Simulation summary

HSE06 predicts that RbCs$_{3}$O$_{2}$ (P$\bar{4}$m2) has a cell volume of 178.9 Å³ and a number of formula units Z of 1.
PET-OMat-S (machine-learned potential) predicts that LuTaS$_{2}$ (P$\bar{6}$m2) has a unit-cell volume of 84.17 Å³ and a number of formula units Z of 1.
PET-OMat-S (machine-learned potential) predicts that NbVPt2 (P4/mmm) has a unit cell volume (4 atoms) of 61.67 Å³ and a volume per atom of 15.42 Å³.
r2SCAN+U gives Cu$_{3}$Ba$_{2}$O$_{4}$Cl$_{2}$ (I4/mmm) a cell volume V of 426.1 Å³ and a number of atoms in the cell of 22.